Computed values

| compound | space group | method | result |
|---|---|---|---|
| tetragonal Rb2BiInBr6 | I4/m, #87 | HSE06 | computed Eg (direct) 1.28 eV |
| orthorhombic ZnBe4S5 | Cmc21, #36 | HSE06 | computed Eg (direct) 4.93 eV; density ρ 2.84 g/cc; decomposition energy (negative if stable) 22 meV atom⁻¹ |